Compound; Space group; Method; Result
intermetallic Li₈CdTl₃; Cm; DFT-r2SCAN; cell volume (24 atoms) 450.2 Å³
hafnium tantalum carbide Hf₃TaC₄; R3̄m; DFT-r2SCAN; "cell volume (hexagonal axes, Z = 3) 290.4 Å³; volume per atom 12.10 Å³"
palladium carbide Pd₆C; C2/c; DFT-r2SCAN; "cell volume (28 atoms) 391.2 Å³; volume per atom 13.97 Å³"
VBeSiO₄; Cmcm; r2SCAN+U; "cell volume 263.2 Å³; number of atoms in the cell 28; volume per atom 9.400 Å³"
PrPt2B; P6222; DFT-r2SCAN; "cell volume 208.6 Å³; number of formula units Z 3"
cesium potassium gold phosphide Cs₃KAu₂P₂; Pm; optB88-vdW; cell volume (8 atoms) 271.9 Å³
FePS3; C2/m; r2SCAN+rVV10; cell volume (20 atoms) 386.2 Å³
barium platinum oxide Ba₃PtO₄; P1̄; DFT-r2SCAN; "cell volume (32 atoms) 596.5 Å³; volume per atom 18.64 Å³"